DFT results

## In2Ga2AlSb5 (indium gallium aluminum antimonide) in I-4m2, tetragonal
r2SCAN+rVV10 results
volume: 31 Å³ per atom

## NbCoSi in Pnma, (101) surface
RPBE results
remark: on (101), next to Co, Nb and Si
energy of N2's fragments side by side in RPBE: -1.02 eV

## Ti4IrN2 (titanium iridium nitride) in Cmcm, orthorhombic
r2SCAN results
colour CIELAB (L*): 79
colour CIELAB (a*): 1
colour CIELAB (b*): 5
colour CIELAB (C*): 5

## Y5O4(SeO3)2Br3 in C2/m, monoclinic
r2SCAN results
hole mass (at 8° from a): 5.3 m_e
hole mass (along b): 5.7 m_e
hole mass (at 8° from the normal to the ab plane): 20 m_e

## Cs2NaFe(CN)6 (cesium sodium hexacyanoferrate(III)) in P21/c, monoclinic
r2SCAN shifted to the HSE06 gap results
onset of direct absorption at 1 per μm: 3.15 eV
computed onset above band gap: 0.08 eV
onset of direct absorption at 10 per μm: 4.74 eV
direct absorption at 589 nm: 0.00 per μm
efficiency of an ideal solar cell 0.5 μm thick by direct absorption: 0.8 %

## CaGeO3 wollastonite in P-1
HSE06 results
computed least direct gap: 5.56 eV
density: 3.66 g/cm³
energy above competing phases: -14 meV/atom
measured: density = 3.75 g/cm³ (wollastonite type)

## fluorite-type CoSi2 in Fm-3m
PBEsol+DMFT results
largest lasting moment of a d shell in the paramagnet: 0.036 μB
largest instantaneous moment of a d shell: 1.273 μB
mass enhancement of the quasiparticles: 1.106

## Ba2In2O5 (barium indate) in C2/m, monoclinic
r2SCAN results
electronic permittivity: 4.08
ionic permittivity: 11.0
refractive index: 2.02
birefringence: 0.103
reflectance below the gap: 0.114
electronic polarisability: 18.7 Å³ per formula unit